Simulation summary

ThSnS3 (P21/m) / r2SCAN / cell volume 253.7 Å³ / number of formula units Z 2 / volume per atom 25.37 Å³
2H-CuScO2 / r²SCANh / unit-cell volume 101.4 Å³ / number of atoms in the cell 8 / volume per atom 12.68 Å³
Pd2Co3Ni2 (#160) / SevenNet-0 (machine-learned potential) / volume of the conventional unit cell (hexagonal axes) 262.6 Å³ / number of formula units Z 3
TlBiZnCl6 (P-31c) / r²SCAN+rVV10 / unit cell volume (18 atoms) 530.8 Å³ / volume per atom 29.49 Å³
In4GaN2Sb3 (#160) / HSE06 / unit cell volume (hexagonal axes) 752.4 Å³ / number of formula units Z 3
Ta2MoFe (#123) / LDA / cell volume 59.03 Å³ / number of formula units Z 1 / volume per atom 14.76 Å³
Li2LaGe (#225) / r2SCAN / cell volume V 304.8 Å³ / number of atoms in the cell 16
TaNbAl4 (#216) / r2SCAN / conventional cell volume (24 atoms) 375.6 Å³ / volume per atom 15.65 Å³
K2NiCl6 (Fm-3m) / r²SCAN+rVV10 / unit cell volume (36 atoms) 853.2 Å³
Mg4Ti5SiO16 (#8) / r²SCANh / volume of the unit cell 547.0 Å³ / number of formula units Z 2
CdZn4SeTe4 (R3m) / r²SCAN+D4 / unit-cell volume (hexagonal axes) 848.1 Å³ / number of atoms in the cell 30 / volume per atom 28.27 Å³
HfPdIn (#189) / PET-OMAD-S (machine-learned potential) / volume of the unit cell 167.5 Å³ / number of atoms in the cell 9
ZnAl (#194) / r2SCAN / unit cell volume 60.72 Å³ / number of atoms in the cell 4
GeSe2 (#14) / HSE06+D3 / unit cell volume 709.0 Å³ / number of formula units Z 8
TiW5 (Cmmm) / PBE / unit cell volume 192.6 Å³ / number of formula units Z 2
Mg2CdZn5S8 (#160) / PBE / unit cell volume (hexagonal axes) 1036 Å³ / number of formula units Z 3
GdWO4Br (#12) / r²SCAN+rVV10 / cell volume 508.5 Å³ / number of atoms in the cell 28
Y2AsTe (#166) / LDA / cell volume V (hexagonal axes, Z = 3) 304.5 Å³
cubic LuH2 / revPBE+D3 / unit-cell volume (12 atoms) 121.0 Å³ / volume per atom 10.08 Å³
ScPdSn2 (#129) / PBEsol / unit cell volume (8 atoms) 163.3 Å³
Ga3AlN3P (#156) / PET-OMat-S (machine-learned potential) / unit cell volume (Z = 1) 108.7 Å³
Pd4Cd3Al (#139) / HSE06 / unit cell volume (Z = 2) 262.9 Å³ / volume per atom 16.43 Å³
Hf2N2Se (P-3m1) / PBEsol / volume of the conventional unit cell (Z = 1) 73.73 Å³ / volume per atom 14.75 Å³
Y2GeBrCl (C2/m) / HSE06+D3(BJ) / cell volume 531.8 Å³ / number of atoms in the cell 20 / volume per atom 26.59 Å³